VTeSe₄ (space group C2/m) by PBEsol+DMFT → Sommerfeld coefficient γ 42.276 mJ/(mol K²)
Co3Ag2Cu2 (space group Cm), at 5 GPa by PBEsol+DMFT → Sommerfeld coefficient γ 102.13 mJ/(mol K²)
PdSi (space group Pm3̄m) by PBEsol+DMFT → Sommerfeld coefficient γ 1.652 mJ/(mol K²)
NbPt₅ (space group Cmmm) by DFT (r2SCAN) → E_hull 15 meV atom⁻¹, crystal binding energy relative to isolated atoms 6.33 eV/atom, N(E_F) 0.75 per eV per atom, band-structure Sommerfeld coefficient γ_band 10.56 mJ/(mol K²), density ρ 19 g/cm^3, SOC-corrected formation energy -0.501 eV/atom
tavorite V(PO₄)F by r²SCAN+U → vib. entropy (100 K) 23.1 J/(mol K), vib. entropy (200 K) 67.2 J/(mol K), vib. entropy (298 K) 107.8 J/(mol K), vib. entropy (600 K) 203.0 J/(mol K), vib. entropy (1000 K) 284.2 J/(mol K)
Ti₂CP (space group P6₃/mmc) by PBEsol+DMFT → Sommerfeld coefficient γ 6.972 mJ/(mol K²)
Rh₄Ir₅Pt (space group C2/m) by DFT (r2SCAN) → E_hull 18 meV atom⁻¹, crystal binding energy relative to isolated atoms 6.32 eV/atom, N(E_F) 1.05 per eV per atom, band-structure Sommerfeld coefficient γ_band 24.6 mJ/(mol K²), density ρ 18.45 g/cm^3, SOC-corrected formation energy -0.029 eV/atom
Pd₂BiTe (space group P6̄m2) by PBEsol+DMFT → Sommerfeld coefficient γ 4.192 mJ/(mol K²)
La₆NiGe₂S₁₄ (space group P3) by DFT (r2SCAN) → molar heat capacity at constant volume at 50 K 150 J/(mol K), molar heat capacity at constant volume at 100 K 331 J/(mol K), molar heat capacity at constant volume at 200 K 481 J/(mol K), molar heat capacity at constant volume at 298 K 527 J/(mol K), molar heat capacity at constant volume at 600 K 561 J/(mol K), molar heat capacity at constant volume at 1000 K 568 J/(mol K)
Cu₂CdSiSe₄ (space group I4̄2m) by DFT (r2SCAN) → molar heat capacity at constant volume at 50 K 72.0 J/(mol K), molar heat capacity at constant volume at 100 K 131.2 J/(mol K), molar heat capacity at constant volume at 200 K 173.6 J/(mol K), molar heat capacity at constant volume at 298 K 186.4 J/(mol K), molar heat capacity at constant volume at 600 K 196.0 J/(mol K), molar heat capacity at constant volume at 1000 K 198.4 J/(mol K)
ordered MgTe₀.₇₅S₀.₂₅ (space group Pmm2) by r²SCAN+rVV10 → vib. entropy (50 K) 11.2 J/(mol K), vib. entropy (100 K) 26.6 J/(mol K), vib. entropy (200 K) 52.0 J/(mol K), vib. entropy (298 K) 69.6 J/(mol K), vib. entropy (600 K) 103.0 J/(mol K), vib. entropy (1000 K) 128.2 J/(mol K)
AgHg₂InS₄ (space group I4̄2m) by r²SCAN+rVV10 → vib. entropy (50 K) 83.2 J/(mol K), vib. entropy (100 K) 154.4 J/(mol K), vib. entropy (200 K) 259.2 J/(mol K), vib. entropy (298 K) 331.2 J/(mol K), vib. entropy (600 K) 465.6 J/(mol K), vib. entropy (1000 K) 566.4 J/(mol K)
LaNi2Ge (space group Pmma) by DFT (r2SCAN) → E_hull 18 meV atom⁻¹, crystal binding energy relative to isolated atoms 4.85 eV/atom, N(E_F) 0.80 per eV per atom, band-structure Sommerfeld coefficient γ_band 7.52 mJ/(mol K²), density ρ 7.65 g/cm^3
CaPd₄ (space group I4/m) by DFT (r2SCAN) → E_hull 58 meV atom⁻¹, crystal binding energy relative to isolated atoms 4.10 eV/atom, N(E_F) 0.37 per eV per atom, band-structure Sommerfeld coefficient γ_band 4.40 mJ/(mol K²), density ρ 9.27 g/cm^3
La₂FeCrO₆ (space group P2₁/c) by r²SCAN+U → molar heat capacity at constant volume at 50 K 31 J/(mol K), molar heat capacity at constant volume at 100 K 85 J/(mol K), molar heat capacity at constant volume at 200 K 163 J/(mol K), molar heat capacity at constant volume at 298 K 200 J/(mol K), molar heat capacity at constant volume at 600 K 235 J/(mol K), molar heat capacity at constant volume at 1000 K 244 J/(mol K)
CaAg4Bi (space group F-43m) by DFT (r2SCAN) → E_hull 86 meV atom⁻¹, crystal binding energy relative to isolated atoms 2.88 eV/atom, N(E_F) 0.34 per eV per atom, band-structure Sommerfeld coefficient γ_band 4.86 mJ/(mol K²), density ρ 8.76 g/cm^3, SOC-corrected formation energy -0.232 eV/atom